Within r2SCAN+U, Ba$_2$Cu(AsO$_4$)$_2$ (C2/m, monoclinic) is found to have a bulk elastic modulus of 59 GPa. Within r2SCAN+rVV10, the (20-1) surface of CuHgInTe3 (Cm) (ending in Hg over Te) is found to have a WF of 4.82 eV. CrCo5As (P4/mmm) was studied in DFT-PBEsol, where its unit-cell edge length a equals 3.541 angstrom and its unit cell dimension c equals 6.254 angstrom. Al$_2$O$_3$ covered by Co$_3$Rh was studied in r2SCAN with HSE06 band edges (remark: a learned potential made the glass; doubtful), where its p-type Schottky barrier height equals 3.77 eV.